Crystal & Space group & Theory & Result \\
\hline
Ge$_2$PbTe$_3$ & #164 & PBE & unit cell volume 178.7 Å³; number of formula units Z 1; volume per atom 29.78 Å³ \\
AuPtRhTi & #119 & PBEsol & volume of the conventional unit cell (Z = 2) 119.8 Å³; volume per atom 14.97 Å³ \\
AgF$_3$LiN$_3$Nb$_2$ & #5 & r2SCAN & volume of the conventional unit cell (20 atoms) 256.2 Å³; volume per atom 12.81 Å³ \\
Ag$_2$CsKO$_4$ & #5 & MS2 & volume of the conventional unit cell 365.8 Å³; number of atoms in the cell 16 \\
F$_2$O$_6$P$_2$Th & #14 & r2SCAN+rVV10 & volume of the unit cell (Z = 4) 610.3 Å³ \\
AuO$_3$Y & #155 & PBEsol & unit-cell volume (hexagonal axes) 411.8 Å³; number of formula units Z 6 \\
AgCuPbTe$_3$ & #1 & r2SCAN & unit cell volume (6 atoms) 192.8 Å³ \\
AgInSn & #156 & SevenNet-l3i5 (machine-learned potential) & cell volume V (3 atoms) 73.36 Å³ \\
Hg$_4$S$_5$Se$_3$Zn$_4$ & #1 & Stillinger-Weber (force field) & conventional cell volume 376.6 Å³; number of formula units Z 1 \\
O$_6$Sr$_2$TaZr & #225 & PBEsol & unit cell volume 540.7 Å³; number of formula units Z 4 \\
AgAl$_2$Cu$_3$ & #156 & SCAN & unit-cell volume 81.34 Å³; number of atoms in the cell 6 \\
CsCl-type RbBr & Pm-3m & SevenNet-l3i5+D3(BJ) (machine-learned potential) & conventional cell volume (Z = 1) 69.67 Å³ \\
Ag$_5$Ga$_3$Mg$_2$ & #166 & PBE & cell volume (hexagonal axes) 551.1 Å³; number of formula units Z 3 \\
Sc$_2$Te$_3$ & #166 & r2SCANh & cell volume (hexagonal axes, 15 atoms) 466.1 Å³ \\
BaGaMg & #129 & r2SCAN & unit cell volume 183.9 Å³; number of atoms in the cell 6; volume per atom 30.65 Å³ \\
O$_6$Si$_2$Zr & #5 & PBEsol & volume of the unit cell (Z = 2) 282.5 Å³; volume per atom 15.70 Å³ \\